Computed values

1. silver fluoride Ag3F2 (I4/mmm, #139): r²SCAN ħω_p (intraband, unscreened) 3.79 eV, minimum unscreened ħω_p over polarizations 1.56 eV, lowest volume plasmon energy E_p 1.89 eV, interband absorption onset energy 2.27 eV, photon-energy span of the clear window above the plasmon 0.39 eV, opaque-surface solar absorptance α_sol 56 %
2. lanthanum cobalt antimonide La4CoSb2 (I4/mmm, #139), Mössbauer hyperfine parameters of 121Sb: r2SCAN+rVV10 Sb Mössbauer shift δ (w.r.t. InSb) 1.36 mm/s, quadrupolar coupling constant at the Sb nucleus 1.20 mm/s, V_zz at the Sb nucleus -2.74 ×10²¹ V/m², asymmetry parameter η of the Sb EFG tensor 0.00
3. Y-Hg-In compound Y6HgIn5 (Cmmm, #65): MS1 density of electronic states g(E) within roughly 0.4 eV on either side of the Fermi level 0.585 states/eV per atom
4. Ta2V0.75Mg0.25O6 (P42/mnm, #136), chemically disordered alloy: r2SCAN+U mean first-shell distance R for V–O pairs 2.12 Å, mean first-shell distance R for Mg–O pairs 2.10 Å
5. scandium zirconium oxide Sc2Zr2O7 (Fd-3m, #227): r²SCAN mean atomic volume 12.1 Å3/atom
6. Hf-Rh-Zn-Ga compound HfRh4Zn2Ga (P4/mmm, #123): r²SCAN interband imaginary permittivity ε″ at 3 eV 17, interband imaginary permittivity ε″ at 5 eV 8.4
7. aluminum nitride AlN, vacant aluminum site next to a substitutional magnesium impurity at the aluminum site (VAl–MgAl): r²SCAN (remark: Mg_Al–v_Al(+2) can rearrange into a lower defect; the host may rearrange around Mg_Al–v_Al(+2); Mg_Al–v_Al can rearrange into a lower defect) metastable ε(+/2+) − E_v -0.73 eV
8. Rb3Sb2OCl10 (I4/mmm, #139): r2SCAN+rVV10 DOS at the Fermi level (SOC included) 0.25 per eV per atom
9. cesium protactinium tin sulfide Cs3PaSn2S6 (C2/m, #12): r2SCAN+rVV10 calculated band gap 1.31 eV
10. double perovskite Ba2ScNbO6 (Fm-3m): GLLB-SC calculated band gap 5.30 eV
11. Sc5Te4Se4 (P2/m): r2SCAN+rVV10 mean atomic volume 27.2 Å3/atom
12. Ce2Br2Cl3 (C2/m): r2SCAN+U V_zz at the Br nucleus 8.66 ×10²¹ V/m², asymmetry parameter η of the Br EFG tensor 0.39, Br quadrupolar coupling constant C_Q (absolute value) 64.6 MHz, maximum bromine nuclear quadrupole resonance (NQR) frequency 33.1 MHz
13. thorium uranium oxide Th4UO10 (R-3m, #166): r2SCAN+U E_form -4.17 eV per atom
14. Zr4MnGa3 (Pmm2): r²SCAN N(E_F) 0.60 per eV per atom
15. Pt-Ag-Zn compound PtAg4Zn5 (P4/mmm, #123): r²SCAN DOS at the Fermi level (SOC included) 0.26 per eV per atom
16. strontium cadmium arsenide Sr2CdAs2 (Cmc21, #36): QSGW with the vertex E_g (QSGW with vertex corrections) 1.46 eV, vertex-corrected QSGW direct band gap 1.46 eV
17. Mn-Pt compound MnPt5 (Cmmm, #65), (010)-plane biaxial strain: +2%, cell clamped out of plane: r²SCAN lowest optical phonon frequency at Γ (imaginary shown as negative) 85.61 cm⁻¹
18. holmium yttrium silver sulfide HoY2Ag3S6 (C2/m, #12): r2SCAN+rVV10 (remark: 4f levels left out) E_hull 29 meV per atom, mass per unit volume 5.66 g cm⁻³
19. CsHoZnTe3 (Cmcm): r2SCAN+rVV10 nearest-neighbour Zn–Te distance 2.63 Å, nearest-neighbour Ho–Te distance 3.05 Å, nearest-neighbour Cs–Te distance 3.81 Å
20. BaErP2O8 (P-3m1, #164): HSE06 (remark: doubtful) m_e* 2.80 m_e
21. Rb3OI (P63/mmc, #194): r2SCAN+rVV10 ω_max 320 cm⁻¹, phonon band centre 102 cm⁻¹, Debye temperature from the mean phonon frequency 195 K, largest phonon band gap 54 cm⁻¹, ZPE 18.9 meV per atom, gravimetric heat capacity at constant volume (298 K) 0.303 kJ/(kg K)
22. Sm-Pt-Sn compound SmPtSn (P-62m, #189): r²SCAN electron-phonon coupling strength 0.20, partial λ of the lowest three phonon branches relative to λ_tot 32 %, superconducting T_c without 4f moments 0.00 K, SC transition temperature including gap anisotropy in the absence of 4f moments 0.00 K, γ (with electron-phonon mass enhancement) 2.4 mJ/(K² mol of formula units), D(E_F) including both spins 0.29 per eV per atom
23. erbium aluminum oxide ErAlO3 (R-3c, #167): LDA (VWN) calculated band gap 0.17 eV
24. copper manganese sulfide CuMnS2 (Pnma, #62), (015) surface: r²SCAN work function 5.48 eV
25. C14H8Cl4K2O5 (C2/c, #15): r2SCAN+rVV10 O 2p electron count per atom (filled states) 4.8, centre of gravity of the occupied O 2p states with respect to the top of the valence band -2.77 eV, Cl 3p electron count per atom (filled states) 5.1, centre of gravity of the occupied Cl 3p states with respect to the top of the valence band -3.01 eV
26. RbCu2TaSe4 (Ama2): r2SCAN+rVV10 electron DOS mass m_de 3.8 m_e, conduction band effective density of states N_c at 300 K 1.9e+20 cm⁻³, energy distance from the lowest conduction band to the next 0.00 eV, effective mass of a hole (m*_h) 1.3 m_e, hole density-of-states effective mass 2.1 m_e, valence-band effective DOS at 300 K 7.6e+19 cm⁻³
27. Pb2CoO2Cl2 (I4/mmm): v2-sregTM density of electronic states g(E) within roughly 0.2 eV on either side of the Fermi level 0.150 states/eV per atom, spin polarization around the Fermi energy -50.44 %, maximum atom-resolved spin moment 2.329 μB
28. calcium niobium oxide Ca2Nb2O7 (P21, #4): GW (G₀W₀@r2SCAN) calculated band gap 5.10 eV; vs expt.: Ca2Nb2O7 (phase not stated): band gap = 4.3 eV (powder)
29. Cs2RbRhO2 (Pnnm): r2SCAN+rVV10 hole effective mass along [001] 1.1 m_e, m_h* (∥ a) 14 m_e, b-axis hole effective mass 19 m_e
30. amorphous Hf36La34Zr30 oxide: r2SCAN+rVV10 (remark: a learned potential made the glass) mass density ρ_m 7.153 g cm⁻³, Young's modulus of elasticity 115.073 GPa, average number of nearest neighbors per cation 6.615, average bond length d_avg 2.261 Å, ΔE_form -3.742 eV per atom
31. anatase TiO2 (I41/amd, #141), vacant oxygen site (VO), optimal growth conditions for forming the defect: r2SCAN with HSE06 band edges (remark: further charges may be stable) charge-state +2 formation energy (E_F at the VB maximum) -5.81 eV, charge-state 0 formation energy (E_F at the VB maximum) 1.34 eV
32. LiCmW2O8 (P-1): r2SCAN shifted to the HSE06 gap static refractive index n(0) 2.06, high-frequency dielectric constant 4.26, RI at 589 nm 2.11, long-wavelength Δn 0.080, birefringence at a wavelength of 589 nm 0.089, V-number 32